LaRuGa₄ in Cmcm; r²SCAN; imaginary part of the interband dielectric function at 3 eV: 12; imaginary part of the interband dielectric function at 5 eV: 8.0
Ti₂S in Pnnm; r²SCAN; bandwidth of hyperbolic dispersion: 0.00 eV; average imaginary part of the interband relative permittivity (800–2500 nm): 40
WMo₄Cr in P4/mmm; r²SCAN; imaginary part of the interband dielectric function at 0.5 eV: 45; imaginary part of the interband dielectric function at 0.75 eV: 82; imaginary part of the interband dielectric function at 1 eV: 53; imaginary part of the interband dielectric function at 1.25 eV: 33; imaginary part of the interband dielectric function at 1.5 eV: 29; imaginary part of the interband dielectric function at 2 eV: 29
MgCuAg₂ in I4̄m2; r²SCAN; occupation n_3d per Cu atom: 9.8; DOS-weighted average of E − EF over occupied Cu 3d states: -2.69 eV; occupation n_4d per Ag atom: 9.9; DOS-weighted average of E − EF over occupied Ag 4d states: -5.27 eV
FeRhPtZn in F-43m; r²SCAN; on-site magnetic moment m_Fe: 3.45 μ_B; on-site magnetic moment m_Rh: 0.64 μ_B; on-site magnetic moment m_Pt: 0.31 μ_B
Cu₂Sc₂Ge₄O₁₃ in P2₁/m; r²SCAN; VB1–VB2 splitting in the spin channel of the VBM: 0.00 eV
Ca₂LaSb₂ in P3̄m1; r²SCAN+rVV10; average atomic basin volume of lanthanum from Bader analysis: 26.7 Å3; average atomic basin volume of calcium from Bader analysis: 16.7 Å3; average atomic basin volume of antimony from Bader analysis: 55.0 Å3
Ca3Rh2H in C2/c; r²SCAN; average imaginary part of the interband relative permittivity (800–2500 nm): 16
Hg₂Ga₂S₃Se in Cm, on the lattice of In2Ga2S3Se; r²SCAN+rVV10 (remark: without LO-TO splitting); ω_max(Γ): 370 cm^-1
BAs₃N in P312; HSE; calculated bandgap energy: 1.45 eV
Cu2InGaS4 in I-42m; r²SCAN; enthalpy of formation: -0.68 eV atom⁻¹
Ta₄Nb in I4/m; r²SCAN; superconducting transition temperature for μ* = 0.10: 12 K; superconducting transition temperature for μ* = 0.16: 8.5 K
CaBi₄S₇ in Cm; HSE; ion-clamped dielectric constant: 9.69; index of refraction (n): 3.11; linear birefringence: 0.449; below-bandgap Fresnel reflectance: 0.264; electronic polarizability: 54.6 Å³ per formula unit
melilite-type Sr₂ZnGe₂OS₆(201) surface, terminated by S over S, from the bulk band edges; r²SCAN; surface ionization energy: 6.67 eV
Sc₅Al₂As in I4/mcm; r²SCAN; zz component of the Al electric-field-gradient tensor in its principal axis system: -1.54 ×10²¹ V/m²; EFG asymmetry (Al): 0.64; magnitude of CQ(Al): 5.45 MHz; Al NQR frequency ν_NQR (highest line): 1.53 MHz; zz component of the As electric-field-gradient tensor in its principal axis system: -8.00 ×10²¹ V/m²; EFG asymmetry (As): 0.00
MoSeTe in C2/m; TM (remark: doubtful: it includes the strain energy of another functional's geometry); enthalpy of formation: -0.51 eV atom⁻¹
L12 VRh₃(110) on a monoclinic Lu₂WO₆(100) substrate, coincidence cell 2; r²SCAN+rVV10; minimum distance across the interface d_min: 1.75 Å; dipole-induced potential shift at the interface: 0.406 eV
Sc₂SbS in P6̄m2; GGA-PBEsol; density of states N(E) averaged over approximately EF ± 0.2 eV: 0.524 states/eV per atom; mean carrier speed at the Fermi energy: 3.893 10⁵ m/s; Hill-averaged shear modulus GH: 47.14 GPa; E_VRH: 118.6 GPa; elastic stiffness constant C11: 117.2 GPa; elastic stiffness constant C12: 43.35 GPa
MgZnSe₂ in Pmn2₁; r²SCAN+rVV10; average Mg vibrational frequency ωav: 257 cm^-1; average Zn vibrational frequency ωav: 144 cm^-1; average Se vibrational frequency ωav: 148 cm^-1
In2GaAs3 in P3m1, on the lattice of In2GaP3; GGA-PBEsol; lowest ω_opt(Γ) (< 0 if imaginary): 21.34 cm^-1
glassy (HfO₂)₀.₆₃₈(Y₂O₃)₀.₂₂₇(TiO₂)₀.₁₃₅; r²SCAN with HSE06's shift (remark: a learned potential made the glass); calculated optical band gap Eg from the Tauc plot: 4.383 eV; optical constant n at 633 nm: 2.081
NaCeClF₄ in C2/m; r²SCAN; zz component of the Cl electric-field-gradient tensor in its principal axis system: 3.76 ×10²¹ V/m²; EFG asymmetry (Cl): 0.85; magnitude of CQ(Cl): 7.42 MHz; Cl NQR frequency ν_NQR (highest line): 4.13 MHz
NbCoP in Pnma, neutral P vacancy, P-rich; r²SCAN; ΔEf: 3.72 eV
Au₄Ag in I4/mmm, neutral silver-on-gold antisite (next to 4 Ag and 8 Au), 25-atom cell; HSE; density of states N(E) averaged over approximately EF ± 0.4 eV: 0.216 states/eV per atom